First-principles data

We ran DFT-r2SCAN on La3Zn2Al4 (space group C2/m) and found that its occupation n_3p per Al atom is 2.4 and its mean energy of the filled aluminum 3p states measured from the Fermi level is -1.85 eV.
We ran r2SCAN+rVV10 on Bi2SrTe4 (space group #63) and found that its occupation n_6s per Bi atom is 2.0, its barycentre of the filled part of the Bi 6s band referenced to the valence band edge E_v is -10.68 eV, its occupation n_6p per Bi atom is 2.5, its occupation n_5s per Te atom is 1.8, its barycentre of the filled part of the Te 5s band referenced to the valence band edge E_v is -10.33 eV and its occupation n_5p per Te atom is 4.7.